Simulation summary

LaCuSe2 [P21/c] was studied in derived from HSE06, and from the study of doping limits (r²SCAN+rVV10, against HSE06's band edges), where its energy difference between the n-type and p-type doping limits equals 0.81 eV.